DFT results

compound & method & remark & result & observed \\
\hline
Al0.25Ga0.75As0.875P0.125/AlAs on GaAs(001) & HSE06 + spin-orbit coupling & - & conduction band lineup (second layer measured from the first layer) -0.143 eV; valence band lineup (first layer measured from the second layer) 0.398 eV; computed band gap of the first layer 1.717 eV; computed band gap of the second layer 1.971 eV & - \\
interface of KTaO3 with LaScO3, pseudomorphic on KTaO3(001) & a dielectric-dependent hybrid + spin-orbit coupling & this method failed a lab check: barrier for electrons & conduction band lineup (second layer measured from the first layer) 2.553 eV & - \\
interface of Ge with Si, pseudomorphic on Ge(001) & HSE06 + spin-orbit coupling & - & conduction band lineup (second layer measured from the first layer) -0.769 eV; valence band lineup (first layer measured from the second layer) 0.522 eV; computed band gap of the first layer 0.716 eV; computed band gap of the second layer 0.469 eV & the interface of Ge with Si: conduction band offset 0.16 eV (Si's edge is the higher, average over several interfaces, amorphous or crystalline overlayers, photoemission); the interface of Si with Ge: valence band offset 0.83 eV (in size, film, Ge pseudomorphically strained on Si, X-ray photoelectron spectroscopy) \\
interface of β-Ga1.75Al0.25O3 with β-Ga1.25Al0.75O3, pseudomorphic on β-Ga1.75Al0.25O3(−201) & a dielectric-dependent hybrid + spin-orbit coupling & - & conduction band lineup (second layer measured from the first layer) 0.407 eV; computed band gap of the first layer 5.306 eV; computed band gap of the second layer 5.817 eV & - \\
interface of Si with Ge0.125Si0.875, pseudomorphic on Si0.75Ge0.25(001) & HSE06 + spin-orbit coupling & - & conduction band lineup (second layer measured from the first layer) 0.099 eV; valence band lineup (first layer measured from the second layer) -0.063 eV; computed band gap of the first layer 0.961 eV; computed band gap of the second layer 0.997 eV & - \\
interface of Mg0.6875Cd0.3125Te with Mg0.5625Hg0.4375Te, pseudomorphic on CdTe(001) & HSE06 + spin-orbit coupling & - & conduction band lineup (second layer measured from the first layer) -0.695 eV; valence band lineup (first layer measured from the second layer) -0.313 eV; computed band gap of the first layer 2.313 eV; computed band gap of the second layer 1.304 eV & - \\
InSb/In0.8125Ga0.1875Sb on InSb(001) & HSE06 + spin-orbit coupling & a layer has next to no gap & conduction band lineup (second layer measured from the first layer) -0.058 eV; valence band lineup (first layer measured from the second layer) -0.053 eV; computed band gap of the first layer 0.077 eV; computed band gap of the second layer -0.034 eV & - \\
interface of GaP0.3125As0.6875 with GaP0.0625As0.9375, pseudomorphic on AlAs0.8125P0.1875(001) & HSE06 + spin-orbit coupling & - & conduction band lineup (second layer measured from the first layer) -0.128 eV; valence band lineup (first layer measured from the second layer) -0.089 eV; computed band gap of the first layer 1.611 eV; computed band gap of the second layer 1.395 eV & - \\
PbSnO3/Sr0.5Ca0.5SnO3 on Sr0.5Ca0.5Zr0.25Sn0.75O3(001) & a dielectric-dependent hybrid + spin-orbit coupling & this method failed a lab check: barrier for electrons & conduction band lineup (second layer measured from the first layer) 0.212 eV & - \\
interface of Al0.5625Ga0.4375As0.6875P0.3125 with GaAs, pseudomorphic on GaAs(001) & HSE06 + spin-orbit coupling & - & conduction band lineup (second layer measured from the first layer) -0.165 eV; valence band lineup (first layer measured from the second layer) -0.421 eV; computed band gap of the first layer 1.890 eV; computed band gap of the second layer 1.304 eV & - \\
interface of SrSn0.25Zr0.75O3 with PbHfO3, pseudomorphic on SrSn0.25Zr0.75O3(001) & a dielectric-dependent hybrid + spin-orbit coupling & this method failed a lab check: barrier for electrons & conduction band lineup (second layer measured from the first layer) -1.302 eV & - \\
interface of Ga0.8125In0.1875As with AlSb0.375P0.625, pseudomorphic on AlSb0.375P0.625(110) & HSE06 + spin-orbit coupling & - & conduction band lineup (second layer measured from the first layer) 0.254 eV; valence band lineup (first layer measured from the second layer) 0.177 eV; computed band gap of the first layer 0.988 eV; computed band gap of the second layer 1.42 eV & - \\
interface of KNbO3 with Pb0.5Ba0.5SnO3, pseudomorphic on LaScO3(001) & a dielectric-dependent hybrid + spin-orbit coupling & this method failed a lab check: barrier for electrons & conduction band lineup (second layer measured from the first layer) 0.147 eV & - \\
interface of Y0.5La0.5ScO3 with Ag0.5K0.5SbO3, pseudomorphic on Y0.5La0.5ScO3(001) & a dielectric-dependent hybrid + spin-orbit coupling & this method failed a lab check: barrier for electrons & conduction band lineup (second layer measured from the first layer) -4.635 eV & - \\
Zn0.0625Mg0.9375S/Ge on GaAs(110) & HSE06 + spin-orbit coupling & this method failed a lab check: barrier for electrons & conduction band lineup (second layer measured from the first layer) -0.474 eV & - \\
interface of β-Ga1.75In0.25O3 with β-AlGaO3, pseudomorphic on β-Ga2O3(−201) & a dielectric-dependent hybrid + spin-orbit coupling & - & conduction band lineup (second layer measured from the first layer) 0.885 eV; computed band gap of the first layer 4.87 eV; computed band gap of the second layer 6.05 eV & - \\
Si0.8125Ge0.1875/Ge on Si(110) & HSE06 + spin-orbit coupling & - & conduction band lineup (second layer measured from the first layer) 0.105 eV; valence band lineup (first layer measured from the second layer) -0.887 eV; computed band gap of the first layer 0.955 eV; computed band gap of the second layer 0.173 eV & - \\
interface of InP0.625As0.375 with InAs, pseudomorphic on InAs(001) & HSE06 + spin-orbit coupling & - & conduction band lineup (second layer measured from the first layer) -0.286 eV; valence band lineup (first layer measured from the second layer) -0.142 eV; computed band gap of the first layer 0.728 eV; computed band gap of the second layer 0.300 eV & - \\
interface of Al0.125Ga0.875As0.75P0.25 with AlP, pseudomorphic on GaAs(001) & HSE06 + spin-orbit coupling & - & conduction band lineup (second layer measured from the first layer) -0.534 eV; valence band lineup (first layer measured from the second layer) 0.768 eV; computed band gap of the first layer 1.652 eV; computed band gap of the second layer 1.886 eV & - \\
interface of GaSb0.1875As0.8125 with GaAs, pseudomorphic on GaSb0.1875As0.8125(001) & HSE06 + spin-orbit coupling & - & conduction band lineup (second layer measured from the first layer) -0.00515 eV; valence band lineup (first layer measured from the second layer) 0.155 eV; computed band gap of the first layer 0.935 eV; computed band gap of the second layer 1.08 eV & - \\
interface of In0.125Al0.875As0.6875Sb0.3125 with Al0.1875Ga0.8125As0.5625Sb0.4375, pseudomorphic on InP(001) & HSE06 + spin-orbit coupling & - & conduction band lineup (second layer measured from the first layer) -0.252 eV; valence band lineup (first layer measured from the second layer) -0.397 eV; computed band gap of the first layer 1.584 eV; computed band gap of the second layer 0.935 eV & - \\
interface of Ga0.5625Al0.4375Sb with In0.3125Al0.6875As0.25Sb0.75, pseudomorphic on InAs(001) & HSE06 + spin-orbit coupling & - & conduction band lineup (second layer measured from the first layer) 0.000 eV; valence band lineup (first layer measured from the second layer) 0.187 eV; computed band gap of the first layer 1.113 eV; computed band gap of the second layer 1.301 eV & - \\
GaSb/InAs0.375P0.625 on InAs(001) & HSE06 + spin-orbit coupling & - & conduction band lineup (second layer measured from the first layer) -0.607 eV; valence band lineup (first layer measured from the second layer) 0.725 eV; computed band gap of the first layer 0.610 eV; computed band gap of the second layer 0.728 eV & - \\
interface of Ga0.4375In0.5625As with GaSb0.6875As0.3125, pseudomorphic on InP(001) & HSE06 + spin-orbit coupling & - & conduction band lineup (second layer measured from the first layer) 0.605 eV; valence band lineup (first layer measured from the second layer) -0.554 eV; computed band gap of the first layer 0.601 eV; computed band gap of the second layer 0.652 eV & - \\